## TlNiIO6 (P312)
r2SCAN results
energy above the convex hull: 0.0 meV/atom
atomisation energy per atom: 3.44 eV atom⁻¹
DOS at the Fermi level: 0.07 per eV per atom
unenhanced Sommerfeld coefficient γ: 1.44 mJ/(mol K²)
D_calc: 7.41 g/cm³
energy of formation including the spin-orbit interaction: -0.638 eV atom⁻¹

## SrPdCuGa2 (P4/nmm)
r2SCAN results
energy above the convex hull: 35 meV/atom
atomisation energy per atom: 3.62 eV atom⁻¹
DOS at the Fermi level: 0.50 per eV per atom
unenhanced Sommerfeld coefficient γ: 5.85 mJ/(mol K²)
D_calc: 6.89 g/cm³

## K2TlUTe4 (P2/m)
r2SCAN+rVV10 results
energy above the convex hull: 49 meV/atom
atomisation energy per atom: 3.47 eV atom⁻¹
DOS at the Fermi level: 0.49 per eV per atom
unenhanced Sommerfeld coefficient γ: 9.28 mJ/(mol K²)
D_calc: 5.81 g/cm³
energy of formation including the spin-orbit interaction: -0.940 eV atom⁻¹

## Ti4GaAlC2 (P-6m2)
r2SCAN results
energy above the convex hull: 0.0 meV/atom
atomisation energy per atom: 5.87 eV atom⁻¹
DOS at the Fermi level: 0.31 per eV per atom
unenhanced Sommerfeld coefficient γ: 5.92 mJ/(mol K²)
D_calc: 4.72 g/cm³

## Fe5Al (P4/mmm)
r2SCAN results
energy above the convex hull: 48 meV/atom
atomisation energy per atom: 4.58 eV atom⁻¹
DOS at the Fermi level: 0.61 per eV per atom
unenhanced Sommerfeld coefficient γ: 8.58 mJ/(mol K²)
D_calc: 7.05 g/cm³

## Sc6Cu5Au (Cmmm)
r2SCAN results
energy above the convex hull: 5 meV/atom
atomisation energy per atom: 4.29 eV atom⁻¹
DOS at the Fermi level: 0.63 per eV per atom
unenhanced Sommerfeld coefficient γ: 17.9 mJ/(mol K²)
D_calc: 6.25 g/cm³
energy of formation including the spin-orbit interaction: -0.379 eV atom⁻¹

## Mo5Al (C2/m)
r2SCAN results
energy above the convex hull: 89 meV/atom
atomisation energy per atom: 5.37 eV atom⁻¹
DOS at the Fermi level: 0.53 per eV per atom
unenhanced Sommerfeld coefficient γ: 7.44 mJ/(mol K²)
D_calc: 9.07 g/cm³

## NiIrSn2 (Pnnm)
r2SCAN results
energy above the convex hull: 0.0 meV/atom
atomisation energy per atom: 4.84 eV atom⁻¹
DOS at the Fermi level: 0.42 per eV per atom
unenhanced Sommerfeld coefficient γ: 4.00 mJ/(mol K²)
D_calc: 11.01 g/cm³
energy of formation including the spin-orbit interaction: -0.253 eV atom⁻¹

## KAm2Br6 (P-31m)
r2SCAN+rVV10 results
energy above the convex hull: 32 meV/atom
atomisation energy per atom: 3.66 eV atom⁻¹
DOS at the Fermi level: 0.57 per eV per atom
unenhanced Sommerfeld coefficient γ: 11.97 mJ/(mol K²)
D_calc: 4.97 g/cm³
energy of formation including the spin-orbit interaction: -1.973 eV atom⁻¹

## ZrCuAu (I4mm)
r2SCAN results
energy above the convex hull: 61 meV/atom
atomisation energy per atom: 4.72 eV atom⁻¹
DOS at the Fermi level: 0.33 per eV per atom
unenhanced Sommerfeld coefficient γ: 2.34 mJ/(mol K²)
D_calc: 11.38 g/cm³
energy of formation including the spin-orbit interaction: -0.406 eV atom⁻¹

## Pa2Co6C (Fm-3m)
r2SCAN results
energy above the convex hull: 77 meV/atom
atomisation energy per atom: 5.55 eV atom⁻¹
DOS at the Fermi level: 0.28 per eV per atom
unenhanced Sommerfeld coefficient γ: 5.94 mJ/(mol K²)
D_calc: 12.23 g/cm³
energy of formation including the spin-orbit interaction: -0.170 eV atom⁻¹

## Mn5Al2SiB2 (P4/mbm)
r2SCAN results
energy above the convex hull: 130 meV/atom
atomisation energy per atom: 4.30 eV atom⁻¹
DOS at the Fermi level: 0.42 per eV per atom
unenhanced Sommerfeld coefficient γ: 9.9 mJ/(mol K²)
D_calc: 5.88 g/cm³

## TiPdAg2 (P4mm)
r2SCAN results
energy above the convex hull: 95 meV/atom
atomisation energy per atom: 3.81 eV atom⁻¹
DOS at the Fermi level: 0.59 per eV per atom
unenhanced Sommerfeld coefficient γ: 5.56 mJ/(mol K²)
D_calc: 9.30 g/cm³

## Sr2Pt4AuSi3 (P-4m2)
r2SCAN results
energy above the convex hull: 94 meV/atom
atomisation energy per atom: 5.23 eV atom⁻¹
DOS at the Fermi level: 0.45 per eV per atom
unenhanced Sommerfeld coefficient γ: 10.6 mJ/(mol K²)
D_calc: 10.71 g/cm³
energy of formation including the spin-orbit interaction: -0.830 eV atom⁻¹

## Sc4MgPd5 (P4/mmm)
r2SCAN results
energy above the convex hull: 0.0 meV/atom
atomisation energy per atom: 4.71 eV atom⁻¹
DOS at the Fermi level: 0.51 per eV per atom
unenhanced Sommerfeld coefficient γ: 12.0 mJ/(mol K²)
D_calc: 7.00 g/cm³

## Nb4ZnC2 (Cmcm)
r2SCAN results
energy above the convex hull: 39 meV/atom
atomisation energy per atom: 6.57 eV atom⁻¹
DOS at the Fermi level: 0.41 per eV per atom
unenhanced Sommerfeld coefficient γ: 6.72 mJ/(mol K²)
D_calc: 7.88 g/cm³

## TiPd14In (P4/mmm)
r2SCAN results
energy above the convex hull: 31 meV/atom
atomisation energy per atom: 4.33 eV atom⁻¹
DOS at the Fermi level: 0.85 per eV per atom
unenhanced Sommerfeld coefficient γ: 32.2 mJ/(mol K²)
D_calc: 11.32 g/cm³

## Co2Ni5Pd2 (C2/m)
r2SCAN results
energy above the convex hull: 51 meV/atom
atomisation energy per atom: 4.51 eV atom⁻¹
DOS at the Fermi level: 0.84 per eV per atom
unenhanced Sommerfeld coefficient γ: 17.82 mJ/(mol K²)
D_calc: 9.89 g/cm³

## Pt4Cu3Si (I4/mmm)
r2SCAN results
energy above the convex hull: 35 meV/atom
atomisation energy per atom: 5.25 eV atom⁻¹
DOS at the Fermi level: 0.33 per eV per atom
unenhanced Sommerfeld coefficient γ: 6.16 mJ/(mol K²)
D_calc: 15.45 g/cm³
energy of formation including the spin-orbit interaction: -0.342 eV atom⁻¹

## Sr9In4N (I4/m)
r2SCAN results
energy above the convex hull: 26 meV/atom
atomisation energy per atom: 2.67 eV atom⁻¹
DOS at the Fermi level: 0.82 per eV per atom
unenhanced Sommerfeld coefficient γ: 27.0 mJ/(mol K²)
D_calc: 4.12 g/cm³

## Fe4Pd5Ag (P4/mmm)
r2SCAN results
energy above the convex hull: 14 meV/atom
atomisation energy per atom: 4.31 eV atom⁻¹
DOS at the Fermi level: 0.66 per eV per atom
unenhanced Sommerfeld coefficient γ: 15.5 mJ/(mol K²)
D_calc: 10.1 g/cm³

## Zr2CrPd (P4/mmm)
r2SCAN results
energy above the convex hull: 118 meV/atom
atomisation energy per atom: 4.99 eV atom⁻¹
DOS at the Fermi level: 0.70 per eV per atom
unenhanced Sommerfeld coefficient γ: 6.56 mJ/(mol K²)
D_calc: 7.79 g/cm³

## CaAg (Pnma)
r2SCAN results
energy above the convex hull: 0.0 meV/atom
atomisation energy per atom: 2.78 eV atom⁻¹
DOS at the Fermi level: 0.53 per eV per atom
unenhanced Sommerfeld coefficient γ: 2.50 mJ/(mol K²)
D_calc: 4.59 g/cm³

## Fe6CoPd12 (R-3)
r2SCAN results
energy above the convex hull: 62 meV/atom
atomisation energy per atom: 4.42 eV atom⁻¹
DOS at the Fermi level: 0.63 per eV per atom
unenhanced Sommerfeld coefficient γ: 28.3 mJ/(mol K²)
D_calc: 10.37 g/cm³